DFT results

According to PET-OMAD-S+D3(BJ) (machine-learned potential), InS (C2/m) has a cell volume V (Z = 4) of 169.5 Å³.

According to r²SCAN, cubic Na<sub>3</sub>AgBr<sub>3</sub>I (Pm-3m, cubic) has a volume of the conventional unit cell of 218.9 Å³, a number of formula units Z of 1 and a volume per atom of 27.36 Å³.

According to SevenNet-l3i5+D3(BJ) (machine-learned potential), trigonal Nb<sub>3</sub>TeI<sub>7</sub> (P3m1, trigonal) has a unit cell volume of 340.7 Å³, a number of atoms in the cell of 11 and a volume per atom of 30.98 Å³.

At the GGA-PBE level, orthorhombic Zn<sub>6</sub>B<sub>2</sub>C<sub>3</sub>O<sub>3</sub> (Pmm2, orthorhombic) shows a cell volume V (Z = 1) of 165.8 Å³.

At the HSE level, triclinic CuAgCdGeSe<sub>2</sub>Te<sub>2</sub> (P1, triclinic) shows a unit-cell volume of 221.0 Å³ and a number of formula units Z of 1.

At the LAK level, K4BeP14 (P1) shows a conventional cell volume of 511.5 Å³ and a number of formula units Z of 1.

According to r²SCAN, rhombohedral LaGa(BO<sub>3</sub>)<sub>2</sub> (R-3c, rhombohedral) has a unit cell volume (hexagonal axes) of 657.6 Å³ and a number of atoms in the cell of 60.

According to mBEEF, orthorhombic CdAsP (I2<sub>1</sub>2<sub>1</sub>2<sub>1</sub>, orthorhombic) has a cell volume (Z = 4) of 290.1 Å³.

At the GGA-PBEsol level, Fe7Cr6 (R-3m) (remark: doubtful) shows a unit-cell volume (hexagonal axes) of 419.0 Å³ and a number of formula units Z of 3.

At the PET-OMat-S (machine-learned potential) level, tetragonal TiCo<sub>5</sub>Pt<sub>4</sub> (P4/mmm, tetragonal) shows a volume of the conventional unit cell (Z = 1) of 134.4 Å³ and a volume per atom of 13.44 Å³.

At the r²SCAN level, rhombohedral GaC<sub>3</sub> (R-3m, rhombohedral) shows a volume of the unit cell (hexagonal axes) of 217.9 Å³ and a number of formula units Z of 6.

According to GGA-PBE, hexagonal OsPt<sub>2</sub>B<sub>2</sub> (P6<sub>3</sub>/mmc, hexagonal) has a unit-cell volume (Z = 2) of 119.7 Å³ and a volume per atom of 11.97 Å³.